First-principles data

Crystal	Symmetry	Theory	Result
CdInAlTe4	I-4	HSEsol	unit cell volume 469.1 Å³; number of atoms in the cell 14
La8RhIr3Au4	R-3m	DFT (r2SCAN)	unit cell volume (hexagonal axes) 1340 Å³; number of formula units Z 3
K2TiH5	P4/mmm	DFT (PBEsol)	conventional cell volume (Z = 1) 136.8 Å³; volume per atom 17.10 Å³
BeSi2As2	I-4m2	DFT (r2SCAN)	conventional cell volume 384.0 Å³; number of atoms in the cell 20; volume per atom 19.20 Å³
PtAu2	P-3m1	CHGNet 0.3.0 (machine-learned potential)	unit cell volume 52.08 Å³; number of atoms in the cell 3
Ga3BNSb3	Cm	r²SCAN+SOC	volume of the unit cell (16 atoms) 350.4 Å³
LaY2In3	P4/mmm	PET-OMat-S (machine-learned potential)	unit cell volume 168.2 Å³; number of formula units Z 1
Ba7Ru8O32	P-4	DFT (r2SCAN)	cell volume V (47 atoms) 799.5 Å³
TaB3	C2/m	PET-OMat-S (machine-learned potential)	unit cell volume 157.6 Å³; number of atoms in the cell 16
ZnTlAs3O6	R3	MACE-MPA-0 (machine-learned potential)	unit cell volume (hexagonal axes, Z = 3) 626.3 Å³; volume per atom 18.98 Å³
Ba2LaS3	P-3m1	DFT (PBEsol)	unit cell volume 172.3 Å³; number of atoms in the cell 6; volume per atom 28.72 Å³
ordered Hf0.75Zr0.25N	Pm-3m	MACE-MPA-0 (machine-learned potential)	unit cell volume (8 atoms) 94.34 Å³
TiNbCo5Al	Pmm2	DFT (LDA)	volume of the conventional unit cell (8 atoms) 91.77 Å³; volume per atom 11.47 Å³
Fr6SnBr8	R-3	r²SCAN+rVV10	cell volume (hexagonal axes, Z = 3) 2016 Å³
Ca2Rh3Co	R-3m	r²SCAN+rVV10	unit cell volume (hexagonal axes) 305.5 Å³; number of atoms in the cell 18
TiCoRuAl	F-43m	DFT (PBEsol)	unit cell volume 204.6 Å³; number of atoms in the cell 16; volume per atom 12.79 Å³
Hf2ZrSi3N8	P1	PET-OMat-S (machine-learned potential)	volume of the conventional unit cell 166.8 Å³; number of atoms in the cell 14; volume per atom 11.91 Å³
CaPdAu4	Amm2	DFT (r2SCAN)	unit cell volume 240.9 Å³; number of atoms in the cell 12
ZrAuIn2	P4/mmm	SOGGA	unit cell volume (4 atoms) 79.29 Å³
Hf2Pt2S7Se	Cm	PET-OMat-S (machine-learned potential)	unit cell volume 522.5 Å³; number of formula units Z 2
NbTe5	Cmcm	r²SCAN+rVV10	unit cell volume 774.2 Å³; number of atoms in the cell 24; volume per atom 32.26 Å³
zinc-blende ZnS	F-43m	DFT (PBE)	unit-cell volume (8 atoms) 161.4 Å³
C2Si3	R3m	hybrid DFT (HSE06)	unit cell volume (hexagonal axes, Z = 6) 351.1 Å³; volume per atom 11.70 Å³
Nb4V4Ru4Al3Ga	P-43m	DFT (r2SCAN)	conventional cell volume 240.9 Å³; number of formula units Z 1
Sr2Rh3Sn	R-3m	hybrid DFT (HSE06)	unit cell volume (hexagonal axes) 368.8 Å³; number of atoms in the cell 18
Rb2CeI4Cl2	C2/m	r²SCAN+rVV10	volume of the unit cell 703.3 Å³; number of atoms in the cell 18
ordered Hf0.5Zr0.5Cl4	P2	PET-MAD-S 1.6+D3(BJ) (machine-learned potential)	unit-cell volume 272.7 Å³; number of atoms in the cell 10
Zr6CuIn2	P-62m	DFT (r2SCAN)	unit cell volume 196.9 Å³; number of atoms in the cell 9; volume per atom 21.88 Å³
Ag3TeSe4	C2/m	PET-OMAD-S (machine-learned potential)	unit cell volume (16 atoms) 343.8 Å³; volume per atom 21.49 Å³
PtPd	C2/m	PET-OMAD-S (machine-learned potential)	unit cell volume (Z = 4) 117.7 Å³
RbHSeO4	P212121	DFT (r2SCAN)	cell volume 447.7 Å³; number of atoms in the cell 28; volume per atom 15.99 Å³
wurtzite AlN	-	DFT (PBE)	unit cell volume (Z = 2) 42.77 Å³